Computed values

compound & space group & method & result \\
\hline
β-Li$_5$AlO$_4$ & - & r²SCAN & C11 168 GPa; C12 46.6 GPa; C13 52.4 GPa; C22 165 GPa; C23 48.3 GPa; C33 160 GPa \\
MnFe$_3$V$_2$(PO$_4$)$_6$ & P1 & r²SCAN+U & C44 56.9 GPa; C55 47.9 GPa; C66 46.2 GPa; C14 -7.6 GPa; C15 -20.8 GPa; C16 3.7 GPa \\
Ca$_2$CoRhN$_2$ & Pmmm & r²SCAN & C11 270 GPa; C12 54.3 GPa; C13 57.8 GPa; C22 376 GPa; C23 65.1 GPa; C33 116 GPa \\
AlB2-type TbB$_2$ & - & r²SCAN & C11 355 GPa; C12 50.9 GPa; C13 86.9 GPa; C33 356 GPa; C44 168 GPa \\
AgGaGeSe4 & I-4 & r²SCAN+rVV10 & C16 0.0 GPa \\
TiPtCu$_2$ & P2$_1$/m & r²SCAN & C44 46.7 GPa; C55 55.2 GPa; C66 52.9 GPa; C15 -1.6 GPa; C25 14.8 GPa; C35 3.5 GPa \\
CoPSe & P21/c & r²SCAN & C46 -22.6 GPa \\
SrPd$_2$Bi$_2$ & P2$_1$/m & r²SCAN+rVV10 & C11 103 GPa; C12 56.4 GPa; C13 68.3 GPa; C22 99.2 GPa; C23 62.5 GPa; C33 98.6 GPa \\
La$_3$Sb$_5$O$_{12}$ & I$\bar{4}$3m & r²SCAN & C11 113 GPa; C12 30.2 GPa; C44 36.3 GPa \\
MgZn$_2$O$_3$ & Cc & r²SCAN & C44 37.5 GPa; C55 38.1 GPa; C66 54.9 GPa; C15 23.9 GPa; C25 -24.7 GPa; C35 -0.8 GPa \\
BiIn$_2$WO$_8$ & Cmmm & r²SCAN & C11 397 GPa; C12 26.8 GPa; C13 129 GPa; C22 271 GPa; C23 115 GPa; C33 357 GPa \\
NbVFe$_2$Sb$_2$ & Pm & r²SCAN & C46 -0.6 GPa \\
Sc$_6$P$_5$Se & C2/m & r²SCAN & C46 16.8 GPa \\
Pb$_2$Pd(SeO$_3$)$_2$Cl$_2$ & P2$_1$/c & r²SCAN & C44 20.2 GPa; C55 20.5 GPa; C66 20.6 GPa; C15 0.3 GPa; C25 3.3 GPa; C35 -12.8 GPa \\
LiCo2O4 & P2/m & r²SCAN+U & C44 28.1 GPa; C55 26.5 GPa; C66 126 GPa; C15 7.5 GPa; C25 -7.3 GPa; C35 8.3 GPa \\
Sr$_2$CaSnSe$_4$ & P2/m & r²SCAN+rVV10 & C11 87.7 GPa; C12 25.8 GPa; C13 37.0 GPa; C22 87.8 GPa; C23 35.9 GPa; C33 80.0 GPa \\
Sc$_2$MgPd$_3$ & P4/mmm & r²SCAN & C11 148 GPa; C12 96.4 GPa; C13 91.7 GPa; C33 150 GPa; C44 45.4 GPa; C66 52.3 GPa \\
Tb$_6$NiBr$_{10}$ & P$\bar{1}$ & r²SCAN+rVV10 & C11 53.2 GPa; C12 11.2 GPa; C13 9.5 GPa; C22 55.8 GPa; C23 12.2 GPa; C33 46.1 GPa \\
BiGa$_2$Al(BO$_3$)$_4$ & C2 & r²SCAN & C44 61.4 GPa; C55 99.9 GPa; C66 93.3 GPa; C15 -30.2 GPa; C25 -44.4 GPa; C35 -38.8 GPa \\
Sc2Zn3Ga3 & Pmmm & r²SCAN & C11 158 GPa; C12 48.0 GPa; C13 61.1 GPa; C22 157 GPa; C23 54.3 GPa; C33 158 GPa \\
ordered ZnSe$_{0.2}$S$_{0.8}$ & I$\bar{4}$m2 & r²SCAN & C11 131 GPa; C12 34.7 GPa; C13 61.8 GPa; C33 103 GPa; C44 47.7 GPa; C66 21.2 GPa \\
Hf5CuSb3 & P63/mcm & r²SCAN & C11 241 GPa; C12 88.9 GPa; C13 65.4 GPa; C33 271 GPa; C44 59.3 GPa \\
Hf$_2$ZrZnN & Cmcm & r²SCAN & C11 295 GPa; C12 107 GPa; C13 89.5 GPa; C22 247 GPa; C23 87.3 GPa; C33 292 GPa \\
MgFe$_4$Sn$_6$ & I$\bar{4}$2m & r²SCAN & C11 135 GPa; C12 32.1 GPa; C13 47.8 GPa; C33 125 GPa; C44 45.5 GPa; C66 29.5 GPa \\
Zr$_8$C$_5$ & P4$_3$32 & r²SCAN & C11 254 GPa; C12 100 GPa; C44 115 GPa \\
Y$_4$SiSeS$_2$ & P2/m & r²SCAN & C11 151 GPa; C12 43.0 GPa; C13 55.5 GPa; C22 151 GPa; C23 57.3 GPa; C33 134 GPa \\
AgGa(SO$_4$)$_2$ & C2/m & r²SCAN & C44 25.4 GPa; C55 17.4 GPa; C66 39.4 GPa; C15 -16.9 GPa; C25 -14.1 GPa; C35 -18.8 GPa \\
SrLa2ZrO6 & R3 & r²SCAN & C11 223 GPa; C12 119 GPa; C13 66.6 GPa; C33 118 GPa; C44 46.7 GPa; C14 3.0 GPa \\
ZrAu$_4$Zn$_3$ & R$\bar{3}$m & r²SCAN & C11 204 GPa; C12 112 GPa; C13 111 GPa; C33 132 GPa; C44 28.4 GPa; C14 -18.2 GPa \\
SrCuN & C2/c & r²SCAN & C11 110 GPa; C12 51.4 GPa; C13 41.6 GPa; C22 108 GPa; C23 52.2 GPa; C33 108 GPa \\
Zn$_2$InSbO$_6$ & R3 & r²SCAN & C15 -8.0 GPa \\
Nb(AsF$_6$)F$_4$ & P$\bar{1}$ & r²SCAN+rVV10 & C11 38.2 GPa; C12 12.8 GPa; C13 7.1 GPa; C22 22.7 GPa; C23 5.7 GPa; C33 25.0 GPa \\